DFT results

HSE06 run on tetragonal AlTi2AsO8 [I-42d] finished: calculated band gap Eg = 4.0 eV
HSEsol+SOC run on cubic NaLuRuH6 [F-43m] finished: calculated band gap Eg = 3.9 eV
HSE06 run on BaAu2SiSe2Te2 [C2], on the lattice of BaAg2SiSe2Te2 finished: calculated band gap Eg = 0.9 eV
r2SCAN run on monoclinic Zn2(O2)(SeO4)2 [P21/c] finished: calculated band gap Eg = 3.1 eV
PBEsol run on orthorhombic ZrRhP [Pnma] finished: calculated band gap Eg = 0.0 eV
HSE06 run on rhombohedral NiIrF6 [R-3] finished: calculated band gap Eg = 2.1 eV
LDA run on orthorhombic Rh2CdPb3 [Fmmm] finished: calculated band gap Eg = 0.0 eV
PBEsol run on orthorhombic Cs2YbBrCl3 [Cmme] (remark: 4f levels left out) finished: calculated band gap Eg = 4.7 eV
HSE06 run on SrIn2CrF8 [P-1] finished: calculated band gap Eg = 3.1 eV
HSE06 run on hexagonal Ba3Mn2ScO9 [P63/mmc] finished: calculated band gap Eg = 0.2 eV
HSE06 run on GaxFe1−xAs (x = 0.875) [F-43m], random alloy (remark: HSE06's gap comes out narrower than the semilocal one, so one of them is wrong) finished: calculated band gap Eg = 0.1 eV
HSE06 run on Y4GeSe3 [I4/mmm] finished: calculated band gap Eg = 0.0 eV
r2SCAN+rVV10 run on Rb2LaBiSe4 [P2/m] finished: calculated band gap Eg = 2.1 eV
r2SCAN+rVV10 run on PN4H8I [P4/nbm] finished: calculated band gap Eg = 4.5 eV
revPBE0 run on hexagonal BaAgSb [P63/mmc] finished: calculated band gap Eg = 1.2 eV
MS2 run on rhombohedral InAl4NAs4 [R3m] finished: calculated band gap Eg = 0.0 eV